Calculated properties

W5Ti3 [Pm, #6] by MACE-MPA-0 (machine-learned potential) => shear modulus (Hill average) 56.25 GPa, Young's modulus (Hill average) 154.4 GPa, Poisson's ratio (Hill average) 0.372, longitudinal speed of sound in a polycrystal 4.503 km/s, transverse speed of sound in a polycrystal 2.030 km/s, elastic Debye temperature 269.6 K
YAl2GaN4 [Pmm2, #25] by r2SCANh => computed band gap 2.96 eV
RbSm3F10 [Fm-3m], at 600 K by r2SCAN => frequency below which heat is carried in 100 nm grains (50%) 48 cm-1, frequency below which heat is carried in 100 nm grains (90%) 178 cm-1
Sc2InIrO8 [Cmmm, #65], at 300 K by r2SCAN => lattice thermal conductivity 10 W/(m K), isotopically pure lattice thermal conductivity 10 W/(m K), lattice thermal conductivity in 100 nm grains 6.2 W/(m K), lattice thermal diffusivity 3.8 mm²/s, isochoric heat capacity 2.64 MJ/(m³ K), heat capacity weighted anharmonic linewidth percent of frequency 2.1
BaCu2Se2 [I4/mmm, #139] by r2SCAN => quadrupole coupling size (Cu) 1.32 MHz, highest NQR line (Cu) 0.662 MHz, field gradient Vzz (Se) 0.45 ×10²¹ V/m², field gradient's asymmetry (Se) 0.00
SrAuIn2 [Cmcm, #63] by r2SCAN => elastic constant (C44) 26.6 GPa, elastic constant (C55) 48.9 GPa, elastic constant (C66) 22.9 GPa
Rb3GePSe7 [P-1, #2], Br atom occupying a Se lattice site (Br_Se), site 2i at 0.47 0.48 0.7, in the growth that favours it most by r2SCAN+rVV10 with HSE06 band edges => formation energy with Fermi level in mid gap 0.92 eV
La2HgO2S2 [P42/nmc, #137] by r2SCAN => mean Bader basin volume (La) 19.5 Å³, mean Bader basin volume (Hg) 24.4 Å³, mean Bader basin volume (O) 12.9 Å³, mean Bader basin volume (S) 28.1 Å³
Y3BBi [Pm-3m, #221] by r2SCAN+rVV10 => colour CIELAB (L*) 70, colour CIELAB (a*) 5, colour CIELAB (b*) 3, colour CIELAB (C*) 5
Hf2NbAu [P4/mmm] by r2SCAN => lowest optical phonon at the zone centre (negative if imaginary) 93.45 cm⁻¹
hexagonal Ru (10-11) on top of monoclinic YTaO4 (001) by r2SCAN+rVV10 => shortest distance across 2.02 Å, interface dipole 0.26 eV
Na3VS2Se2 [Cmm2, #35] by r2SCAN => lowest optical phonon at the zone centre (negative if imaginary) 32.66 cm⁻¹, mean electronic relative permittivity 2.434, long-wavelength refractive index (mean over directions) 1.560
Bi2Ge2Te5 [R3m] by r2SCAN + SOC (remark: The undoped crystal's own electrons and holes change the coefficient by 10 μV/K or more up to 10¹⁹ per cm³ at 300 K, up to 10²⁰ at 600 K and up to 10²⁰ at 900 K, and the second set's often at heavier doping and lower temperature too. Those values, of which some even have their sign reversed, hang on the overlap, and on giving electrons and holes the same relaxation time. r2SCAN can close a real gap. HSE06 gives these bands no gap) => undoped Seebeck coefficient (300 K) 45 μV/K, undoped Seebeck coefficient (600 K) -4 μV/K, undoped Seebeck coefficient (900 K) -27 μV/K
In4AlSb5 [R3m, #160] by rev-vdW-DF2 => volume 35.3 Å³/atom
Ca2Cu(AsO4)2·2H2O [P21/c, #14] by r2SCAN+U => magnetisation 0.057 T
Zr2TeS3 [C2/m], holes by HSE06 + SOC => highest power factor over relaxation time (300 K) 9.1 ×10¹⁰ W/(m K² s), highest power factor over relaxation time (600 K) 19 ×10¹⁰ W/(m K² s), highest power factor over relaxation time (900 K) 26 ×10¹⁰ W/(m K² s)
RhIr3 [I4/mmm] by r2SCAN => mean interband ε2 from 800 to 2500 nm 60
fcc Pt (100) on top of hexagonal VB2 (10-11) by r2SCAN+rVV10 => work of separation 4.34 J/m², shortest distance across 2.04 Å, contact potential 1.08 eV
BaZnGe [P63/mmc, #194], hole carriers by HSE06 + SOC => highest power factor over relaxation time (300 K) 0.91 ×10¹⁰ W/(m K² s), highest power factor over relaxation time (600 K) 4.4 ×10¹⁰ W/(m K² s), highest power factor over relaxation time (900 K) 10 ×10¹⁰ W/(m K² s)
PrEu2TaO6 [P21/c] by HSE06 => mean linear thermal expansion at 300 K in the full quasi-harmonic approximation by HSE06 8.6 10⁻⁶/K, share of the positive part of the expansion at 300 K that modes with a negative Grüneisen parameter cancel, by HSE06 0.00 %
BaMnTeO6 [P312, #149], at 300 K by r2SCAN+U => cubic forces at classical thermal displacements percent of harmonic 13, four phonon percent of heat carrying phonons scattering 6, tunnelling percent of conductivity 2
(110) MnAgZn surface [P4/nmm, #129], 7.9 Å film by HSE06 => work function 4.55 eV
Mg2Cd3Se5 [I-4m2, #119] by r2SCAN+rVV10 => electron mass (in the ab plane) 0.16 m_e, electron mass (along c) 0.17 m_e
NiIn2Se4 [P1], at 600 K by r2SCAN+rVV10 => median free path (heat carriers) 15 nm, median speed (heat carriers) 1.9 km/s, median lifetime (heat carriers) 7.1 ps